First-principles data

Compound & Functional & Remark & Result \\
\hline
orthorhombic Mo2C(101)/cubic K2O(110) interface & r²SCAN+rVV10 & this method failed a lab check: work of separation & separation work 1.79 J/m² \\
orthorhombic Ba5Sb4(100)/tetragonal Rb2CaH4(001) interface, lattice match 2 & r²SCAN+rVV10 & - & separation work 0.231 J/m²; minimum interfacial distance 3.16 Å; interfacial dipole 1.76 eV \\